crystal; space group; system; theory; remark; top optical phonon [cm-1]
La-Cu-Zn compound LaCu2Zn2; I4/mmm; (110) biaxial strain, ε_∥ = +3%, ε_⊥ = 0; HSE06; without LO-TO splitting; 149
Sr3Fe2O5Br2; I4/mmm; -; r²SCAN+U+rVV10; without LO-TO splitting; 779